Calculated properties

Q: What does r2SCAN+rVV10 with HSE06 band edges give for a chlorine-for-oxygen substitution (Cl_O) in Bi3O2S3 (space group I4/mmm) (under the most favorable growth conditions for the defect) (remark: further charges may be stable)?
A: The defect formation energy at the valence band maximum (q = 0) is 2.25 eV.

Q: What does r2SCAN+D3(BJ)-ATM give for SnCdCuAgSeS3 (space group P1) (ε_biax = +3% in the (010) plane)?
A: The V/N is 23.7 Å³/atom.

Task: estimate the r2SCAN+rVV10 result for amorphous Hf0.64Mg0.19Nb0.1Al0.07O1.825 (remark: a learned potential made the glass; this method failed its lab check; its conductivities tend to be low).
Answer: thermal conductivity (Allen-Feldman, 600 K) 1.03 W m⁻¹ K⁻¹

Q: What does r2SCAN meta-GGA give for LiCmO2 (space group P21/c)?
A: The conduction-band effective mass is 0.96 m₀.

Task: estimate the r2SCAN + spin-orbit coupling result for free holes in NaCa2Si3O9H (space group P-1) (remark: The holes are so heavy that they may hop rather than move in bands, which the calculation assumes).
Answer: 300 K Seebeck coefficient when doped to 1e+18 carriers per cubic centimeter 785 uV/K, 300 K Seebeck coefficient when doped to 1e+19 carriers per cubic centimeter 586 uV/K, 300 K Seebeck coefficient when doped to 1e+20 carriers per cubic centimeter 388 uV/K and 300 K Seebeck coefficient when doped to 1e+21 carriers per cubic centimeter 190 uV/K

Task: estimate the r2SCAN+rVV10 result for PaHSeBr (space group R3m).
Answer: real part of the dielectric function at 633 nm 6.8 and dielectric loss factor ε″ at 633 nm wavelength 0.14

Q: What does r2SCAN meta-GGA give for ordered Zr0.5Ti0.5Sb0.5P0.5 (space group P-6m2)?
A: The calculated band gap in the presence of spin-orbit coupling is 0.00 eV.

Task: estimate the r2SCAN+rVV10 result for La6Co2Rh (space group P-31m).
Answer: K0 21 GPa

Task: estimate the r2SCAN shifted to the HSE06 gap result for Ga2Sr2S5 (space group Pbca).
Answer: direct absorption edge (α = 1 μm⁻¹) 3.81 eV, calculated absorption onset energy minus bandgap 0.09 eV, direct absorption edge (α = 10 μm⁻¹) 4.38 eV, direct optical absorption coefficient α at λ = 589 nm 0.00 per μm and ideal solar cell efficiency for a 0.5 μm thick absorber with direct absorption only 0.3 %

Q: What does r2SCAN meta-GGA give for GaMnCu2 (space group Fm-3m)?
A: The magnetization is 0.88 T and the spin polarisation P(EF) is -10 %.

Q: What does r2SCAN meta-GGA give for In3Ni3Mg2 (space group P6_3/mcm)?
A: The interband ε2 at 3 eV is 16 and the interband ε2 at 5 eV is 5.7.

Task: estimate the r2SCAN meta-GGA result for Fe2YP2 (space group I4/mmm).
Answer: K0 108 GPa